Calculations on Al3Ga3P5As [P1] with r2SCAN meta-GGA yield a cell volume V (12 atoms) of 249.5 Å³ and a volume per atom of 20.79 Å³.

Calculations on Cs2MgBr4 [Pnma] with r2SCAN meta-GGA yield a conventional cell volume of 1130 Å³ and a number of atoms in the cell of 28.

With DFT (PBEsol), we obtain for Rb2SrSnS4 [I-42m] a unit cell volume (Z = 2) of 452.3 Å³.

With GFN1-xTB (tight binding), we obtain for alpha-Sn [Fd-3m] a volume of the conventional unit cell of 275.4 Å³ and a number of atoms in the cell of 8.

Calculations on InGa3As2Sb2 [P3m1] with DFT (PBE) yield a cell volume (8 atoms) of 227.0 Å³.

Calculations on Ti2ReB2 [P4/mbm] with r2SCAN meta-GGA yield a unit-cell volume of 111.2 Å³ and a number of atoms in the cell of 10.

With DFT-LDA, we obtain for antifluorite K2PtCl6 a cell volume V (36 atoms) of 826.8 Å³.

Calculations on NbOBr2 [C2] with rVV10 yield a unit cell volume (Z = 4) of 371.9 Å³.

With PET-OMAD-S (machine-learned potential), we obtain for ferroelectric orthorhombic HfO2 a unit-cell volume of 131.1 Å³, a number of atoms in the cell of 12 and a volume per atom of 10.92 Å³.

With r2SCAN meta-GGA, we obtain for CeNi5As3 [Cmcm] a unit-cell volume (Z = 4) of 526.0 Å³.

Calculations on fluorite-type SrF2 with DFT (PBE) yield a cell volume V of 200.1 Å³, a number of atoms in the cell of 12 and a volume per atom of 16.68 Å³.

With r2SCAN meta-GGA, we obtain for Sr3VHO4 [Pmmm] a cell volume V (Z = 1) of 125.7 Å³.

With r²SCAN+rVV10, we obtain for CaC2-type BaO2 a conventional cell volume of 97.92 Å³, a number of atoms in the cell of 6 and a volume per atom of 16.32 Å³.

Calculations on Ga4NPAs2 [I-42m] with GFN1-xTB (tight binding) yield a unit cell volume of 654.6 Å³, a number of atoms in the cell of 32 and a volume per atom of 20.45 Å³.

With DFT-LDA, we obtain for Sm2Ti2O5S2 [I4/mmm] a volume of the conventional unit cell (Z = 2) of 321.6 Å³.

Calculations on SrSiBi2O8 [P-3] with WC yield a unit-cell volume of 164.7 Å³, a number of formula units Z of 1 and a volume per atom of 13.72 Å³.

With r2SCAN meta-GGA, we obtain for Ti5Mo [Cmmm] a unit cell volume (Z = 2) of 202.9 Å³.

With PET-MAD-S 1.6 (machine-learned potential), we obtain for Sc8TaSbS4 [Amm2] a volume of the conventional unit cell of 580.0 Å³ and a number of atoms in the cell of 28.

With LAK, we obtain for H3PO4 [P21/c] a cell volume (Z = 4) of 306.6 Å³.

With r2SCAN meta-GGA, we obtain for La3Au2 [R-3c] a unit cell volume (hexagonal axes) of 899.2 Å³, a number of atoms in the cell of 30 and a volume per atom of 29.97 Å³.

Calculations on CdMg2S3 [P3m1] with DFT-LDA yield a unit cell volume (6 atoms) of 138.6 Å³ and a volume per atom of 23.10 Å³.

With optB88-vdW, we obtain for InSbTeSSe [Pm] a volume of the unit cell of 321.5 Å³, a number of atoms in the cell of 10 and a volume per atom of 32.15 Å³.

With r2SCAN meta-GGA, we obtain for Y3Pd [Pnma] a unit-cell volume (Z = 4) of 452.0 Å³ and a volume per atom of 28.25 Å³.

With DFT (PBE), we obtain for Lu4NH4 [P-3m1] a unit cell volume of 119.2 Å³ and a number of formula units Z of 1.

With r2SCAN meta-GGA, we obtain for CeNiB4 [I4/mmm] a cell volume V (48 atoms) of 494.9 Å³ and a volume per atom of 10.31 Å³.

With HSE06 hybrid DFT, we obtain for KNaTiWN4 [I-4] a volume of the conventional unit cell of 258.2 Å³, a number of atoms in the cell of 16 and a volume per atom of 16.14 Å³.

With PET-OMat-S (machine-learned potential), we obtain for InBr [Cmcm] a cell volume V (Z = 4) of 272.9 Å³ and a volume per atom of 34.12 Å³.

Calculations on Al2NP [R3m] with DFT (PBEsol) yield a volume of the conventional unit cell (hexagonal axes) of 179.4 Å³ and a number of formula units Z of 3.

Calculations on Cu3AsS4 [Pmn21] with HSE06 hybrid DFT yield a unit cell volume of 296.6 Å³ and a number of atoms in the cell of 16.

With r²SCAN+rVV10, we obtain for Tl4TiS4 [P21/c] a unit cell volume (Z = 4) of 1002 Å³ and a volume per atom of 27.84 Å³.

With r2SCAN meta-GGA, we obtain for Mn3Sb2 [R-3m] a conventional cell volume (hexagonal axes, Z = 6) of 586.2 Å³.

Calculations on Zn2SeTe [Pmc21] with PBE+D3(BJ) yield a unit cell volume of 205.4 Å³ and a number of atoms in the cell of 8.